Computed values

[rSCAN] Pt2Co3Fe3 in Pmmm (remark: another spin order may be lower): total spin moment per formula unit = 15.02 μB
[r2SCAN+rVV10] As2OSe2 in P-1: total spin moment per formula unit = 0.00 μB